{"formula": "NaCa2ScCl8", "sg": "P2/m", "xc": "r2SCAN+rVV10", "mean Bader basin volume (Na) [Å³]": 9.2, "mean Bader basin volume (Ca) [Å³]": 13.2, "mean Bader basin volume (Sc) [Å³]": 9.7, "mean Bader basin volume (Cl) [Å³]": 32.9}
{"formula": "ZnTe", "sg": "P6422", "case": "free holes", "xc": "r2SCAN+SOC", "remark": "The undoped crystal's own electrons and holes change the coefficient by 10 μV/K or more up to 10¹⁸ per cm³ at 900 K, and the second set's often at heavier doping and lower temperature too. Those values hang on the gap, and on giving electrons and holes the same relaxation time. r2SCAN usually makes a gap too narrow. HSE06 gives these bands a gap of 1.28 eV", "highest power factor over relaxation time (300 K) [×10¹⁰ W/(m K² s)]": 6.2, "highest power factor over relaxation time (600 K) [×10¹⁰ W/(m K² s)]": 16, "highest power factor over relaxation time (900 K) [×10¹⁰ W/(m K² s)]": 26}
{"formula": "Ba2MnO4", "sg": "I4/mmm", "xc": "r2SCAN+U shifted to the HSE06 gap", "refractive index at long wavelengths": 2.34, "electronic permittivity": 5.49, "refractive index at 589 nm": 2.70, "birefringence at long wavelengths": 0.087, "birefringence at 589 nm": 0.412, "onset of direct absorption at 1 per μm [eV]": 1.93}
{"formula": "RbLiMgBr4", "sg": "P21/m", "xc": "r2SCAN+rVV10", "hole mass (along b) [m_e]": 0.60, "hole mass (at 2° from a) [m_e]": 7.4, "hole mass (at 2° from the normal to the ab plane) [m_e]": 43}
{"formula": "CsRb2VO4", "sg": "Pmn21", "xc": "r²SCAN", "energy above hull [meV/atom]": 45, "cohesive energy [eV/atom]": 4.58, "density [g/cm³]": 3.75}
{"formula": "Ba6IrPdAg2", "sg": "R3", "xc": "r²SCAN", "remark": "metallic, and in good metals electrons carry most of the heat", "bulk over shear modulus": 2.88, "longitudinal sound speed [km/s]": 2.44, "transverse sound speed [km/s]": 1.19, "mean sound speed [km/s]": 1.34, "Debye temperature [K]": 114, "minimum lattice thermal conductivity [W/(m K)]": 0.22}
{"formula": "PdNi2InSb", "sg": "P3m1", "case": "under 10 GPa pressure", "xc": "HSE06", "remark": "without LO-TO splitting", "highest zone-center phonon [cm-1]": 304}
{"formula": "ZnIn2Sb2Te", "sg": "P3m1", "xc": "r2SCAN+rVV10", "density [g/cm³]": 5.65, "energy above competing phases [meV/atom]": 104, "cohesive energy [eV/atom]": 2.72, "states at Fermi level [per eV per atom]": 0.08}
{"formula": "YTiSi (100)", "sg": "P4/nmm", "case": "terminated by YTiSi over YTiSi", "xc": "r²SCAN", "moment within spheres of topmost atoms (Ti) [μB]": 0.88}
{"formula": "6H SiC(0001)B on zircon-type CaCrO4(110)", "xc": "r2SCAN+rVV10", "work of separation [J/m²]": 3.08, "shortest distance across [Å]": 1.79, "interface dipole [eV]": 0.935}
{"formula": "stannite Cu2CdSnS4", "xc": "PBEsol", "lowest optical phonon at the zone centre (negative if imaginary) [cm⁻¹]": 59.64}
{"formula": "Zr2PtS6", "sg": "P-31m", "case": "(0001) plane strained biaxially by +2%", "xc": "vdW-DF3-opt1", "volume [Å³/atom]": 21.9}
{"formula": "MgZrIrPd", "sg": "F-43m", "xc": "r²SCAN", "electrons per atom (filled shells, Zr 4d)": 3.0, "band centre from the Fermi level (filled shells, Zr 4d) [eV]": -3.08, "electrons per atom (filled shells, Ir 5d)": 8.2, "band centre from the Fermi level (filled shells, Ir 5d) [eV]": -2.84, "electrons per atom (filled shells, Pd 4d)": 9.3, "band centre from the Fermi level (filled shells, Pd 4d) [eV]": -3.74}
{"formula": "ordered Mg0.75Hg0.25Se", "sg": "P-43m", "case": "free holes", "xc": "HSE06+SOC", "highest power factor over relaxation time (300 K) [×10¹⁰ W/(m K² s)]": 10, "highest power factor over relaxation time (600 K) [×10¹⁰ W/(m K² s)]": 35, "highest power factor over relaxation time (900 K) [×10¹⁰ W/(m K² s)]": 55}
{"formula": "t-ZrO2(001) deposited on cubic Cu3TaSe4(100)", "xc": "r2SCAN+rVV10 with HSE06 band edges", "valence offset (film less substrate) [eV]": -3.83, "conduction offset (film less substrate) [eV]": -0.53}
{"formula": "Cu5AgSi", "sg": "P4/mmm", "xc": "LDA", "density of states within about 0.2 eV of the Fermi level [states/eV per atom]": 0.325}
{"formula": "Fm-3m LiF(100) on Fm-3m NaCl(100), fit 2", "xc": "r2SCAN+rVV10", "work of separation [J/m²]": 0.235, "shortest distance across [Å]": 2.56, "interface dipole [eV]": -0.354}
{"formula": "Fe3Ge", "sg": "I4/mmm", "xc": "r²SCAN", "site moments (Ge) [μB]": -0.08}
{"formula": "La2Ni4Ga3Ge", "sg": "P-4m2", "xc": "r²SCAN", "field gradient Vzz (La) [×10²¹ V/m²]": 2.16, "field gradient's asymmetry (La)": 0.31, "quadrupole coupling size (La) [MHz]": 10.8, "highest NQR line (La) [MHz]": 2.28, "field gradient Vzz (Ge) [×10²¹ V/m²]": -7.00, "field gradient's asymmetry (Ge)": 0.00}
{"formula": "SrCa2PdO5", "sg": "Immm", "xc": "r²SCAN", "mean Bader charge (Sr) [e]": 1.63, "mean Bader charge (Ca) [e]": 1.56, "mean Bader charge (Pd) [e]": 1.49, "mean Bader charge (O) [e]": -1.25}
{"formula": "Ga2TeSe4", "sg": "I4/m", "case": "N at the Se position", "xc": "HSE06", "remark": "further charges may be stable", "transition level above valence band (+1/0) [eV]": 0.02, "transition level below conduction band (+1/0) [eV]": 2.18, "transition level above valence band (0/-1) [eV]": 0.43, "transition level below conduction band (0/-1) [eV]": 1.77}
{"formula": "ordered Si0.4Ge0.6", "sg": "C2/m", "xc": "r²SCAN", "mean distance from the Si site to its 4 nearest neighbours [Å]": 2.389}
{"formula": "Ta3MoSeS7", "sg": "R3m", "xc": "r2SCAN+rVV10", "field gradient Vzz (Mo) [×10²¹ V/m²]": -7.71, "field gradient's asymmetry (Mo)": 0.00, "quadrupole coupling size (Mo) [MHz]": 4.10, "highest NQR line (Mo) [MHz]": 1.23, "field gradient Vzz (Se) [×10²¹ V/m²]": -11.6, "field gradient's asymmetry (Se)": 0.00}
{"formula": "LiAg5Cl6", "sg": "C2/m", "xc": "r²SCAN", "electrons per atom (filled shells, Ag 4d)": 9.9, "band centre from the valence band top (filled shells, Ag 4d) [eV]": -2.16, "electrons per atom (filled shells, Cl 3p)": 5.6, "band centre from the valence band top (filled shells, Cl 3p) [eV]": -3.32}